First-principles data

We ran AM05 on trigonal CsPbInCl$_6$ (No. 149) and found that its K$_0$ is 12 GPa.